Crystal & Symmetry & Theory & Remark & Result \\
\hline
Pt$_2$In$_3$ & P$\bar{3}$m1, no. 164 & r²SCAN & - & unit cell volume 100.5 Å³; number of atoms in the cell 5 \\
LiAlC & P63mc & HSE06+D3 & - & unit cell volume (Z = 2) 55.62 Å³ \\
Al$_3$InS$_4$F$_4$ & P3m1, no. 156 & DFT-LDA & - & unit cell volume 223.4 Å³; number of formula units Z 1 \\
CuSi$_2$BAs$_4$ & I$\bar{4}$2m, no. 121 & r²SCAN & - & unit cell volume 296.8 Å³; number of formula units Z 2; volume per atom 18.55 Å³ \\
Zr$_3$AlO & Cmcm, no. 63 & PET-OMat-S (machine-learned potential) & - & unit cell volume (Z = 4) 347.0 Å³ \\
TiPdBi & I4/mmm & r²SCAN & - & unit cell volume 243.0 Å³; number of formula units Z 4 \\
Fr$_4$AgBr$_3$ & Cmmm, no. 65 & optB88-vdW & - & unit cell volume (Z = 2) 816.2 Å³; volume per atom 51.01 Å³ \\
brannerite-type magnesium metavanadate & - & LAK & - & unit cell volume 208.4 Å³; number of formula units Z 2; volume per atom 11.58 Å³ \\
Tl$_2$Ga$_2$AlN$_5$ & R3m, no. 160 & HSEsol & - & unit cell volume (hexagonal axes, 30 atoms) 390.7 Å³; volume per atom 13.02 Å³ \\
In$_{15}$B$_2$As$_{15}$S$_{62}$F$_2$ & P1, no. 1 & r2SCAN+rVV10 & - & unit cell volume (96 atoms) 2366 Å³ \\
LaRe$_4$Al$_8$ & I4/mmm, no. 139 & r²SCAN & - & unit cell volume (26 atoms) 430.8 Å³ \\
Ba$_2$SrYPd$_4$ & Pmm2, no. 25 & r²SCAN & - & unit cell volume 221.8 Å³; number of atoms in the cell 8; volume per atom 27.73 Å³ \\
NbCoSi & F$\bar{4}$3m, no. 216 & HSE & - & unit cell volume 172.6 Å³; number of atoms in the cell 12 \\
Fr2KI3 & P-3m1 & r2SCAN+D3(BJ) & - & unit cell volume 326.5 Å³; number of formula units Z 1 \\
Ba$_2$La$_8$Al$_2$BiO$_3$Te & Cmmm, no. 65 & r2SCAN+rVV10 & - & unit cell volume (68 atoms) 1911 Å³; volume per atom 28.11 Å³ \\
V$_8$Ge$_2$C$_3$N$_3$ & P$\bar{3}$m1, no. 164 & r²SCAN & - & unit cell volume 166.7 Å³; number of formula units Z 1 \\
thallium hexafluoroantimonate & R$\bar{3}$, no. 148 & TM & - & unit cell volume (hexagonal axes) 362.1 Å³; number of formula units Z 3; volume per atom 15.09 Å³ \\
Pt$_2$MgGa & P4/mmm, no. 123 & DFT-LDA & - & unit cell volume 58.33 Å³; number of formula units Z 1 \\
Cd3Zn2Cl10 & R-3m & r2SCAN+rVV10 & - & unit cell volume (hexagonal axes, 45 atoms) 1311 Å³ \\
La2Ni3OsSi4 & P-4m2 & r²SCAN & - & unit cell volume 164.1 Å³; number of formula units Z 1 \\
BiZn$_2$VO$_6$ & P$\bar{1}$, no. 2 & HSEsol & - & unit cell volume 254.4 Å³; number of atoms in the cell 20; volume per atom 12.72 Å³ \\
NaTiHg & Cmcm, no. 63 & r²SCAN & - & unit cell volume (36 atoms) 783.0 Å³ \\
EuAu$_2$Cl$_8$ & I422, no. 97 & r2SCAN+rVV10 & - & unit cell volume (22 atoms) 562.5 Å³; volume per atom 25.57 Å³ \\
B$_5$C$_2$ & C2/c, no. 15 & r2SCAN+rVV10 & - & unit cell volume 382.5 Å³; number of formula units Z 8 \\
TaNbMo2C2N2 & Pmm2 & r²SCAN & - & unit cell volume 84.72 Å³; number of formula units Z 1 \\
MnZn4 & Im-3m & PET-OMat-S (machine-learned potential) & not the ground state & unit cell volume 191.3 Å³; number of atoms in the cell 10 \\
Hf$_2$Ti$_2$Se$_5$Te$_3$ & Pm, no. 6 & rVV10 & - & unit cell volume 317.5 Å³; number of atoms in the cell 12 \\
Nd(S$_2$O$_7$)(HSO$_4$) & P2$_1$/c, no. 14 & r²SCAN & - & unit cell volume (Z = 4) 876.2 Å³ \\
Rh$_2$TiSn & I4/mmm, no. 139 & r2SCANh & - & unit cell volume 122.9 Å³; number of atoms in the cell 8 \\
LiHfIrGe & F$\bar{4}$3m, no. 216 & GGA-PBEsol & - & unit cell volume 238.1 Å³; number of formula units Z 4; volume per atom 14.88 Å³ \\
TaTiW$_4$Mo$_2$ & P$\bar{4}$m2, no. 115 & r2SCAN+D3(BJ) & - & unit cell volume 126.2 Å³; number of formula units Z 1 \\
AgAlGeSe$_4$ & I$\bar{4}$, no. 82 & MACE-MPA-0 (machine-learned potential) & - & unit cell volume 366.6 Å³; number of formula units Z 2; volume per atom 26.19 Å³ \\